First-principles data

* MoAl12 [Im-3]: r2SCAN meta-GGA mean on site force constant (Mo) 268 N/m, mean on site force constant (Al) 99 N/m
* magnesium orthotellurate [#148]: r2SCAN meta-GGA mean on site force constant (Mg) 157 N/m, mean on site force constant (Te) 835 N/m, mean on site force constant (O) 244 N/m
* WLa3O6Cl3 [#176]: r2SCAN meta-GGA mean on site force constant (La) 157 N/m, mean on site force constant (W) 667 N/m, mean on site force constant (O) 208 N/m, mean on site force constant (Cl) 71 N/m
* alpha-iodic acid: r2SCAN+rVV10 mean on site force constant (H) 218 N/m, mean on site force constant (I) 565 N/m, mean on site force constant (O) 261 N/m